Crystal, Space group, Method, r2SCAN energy change on adsorption of N2 without dissociation [eV]
orthorhombic Al2Fe3Ga(001) surface, "Pmmm, orthorhombic", DFT-r2SCAN, -0.36